{"compound": "Cd3Mg2ZnTe6", "space_group": "P31m", "method": "PBEsol", "unit cell volume (Z = 1) [Å³]": 393.9}
{"compound": "InGaAlSb3", "space_group": "Imm2", "method": "r²SCAN+rVV10", "unit cell volume (12 atoms) [Å³]": 368.0}
{"compound": "auricupride (Cu3Au)", "method": "vdW-DF3-opt2", "unit cell volume [Å³]": 52.84, "number of formula units Z": 1}
{"compound": "TaNbPd2", "space_group": "P4/mmm", "method": "r²SCAN+SOC", "unit cell volume [Å³]": 64.29, "number of atoms in the cell": 4}